Simulation summary

1. ordered Sn0.25Ge0.75Se (space group Cm, monoclinic): rev-vdW-DF2 unit cell volume 784.3 Å³, number of atoms in the cell 32, volume per atom 24.51 Å³
2. hexagonal diamond Si (space group P63/mmc): GFN1-xTB (tight binding) unit cell volume 88.11 Å³, number of atoms in the cell 4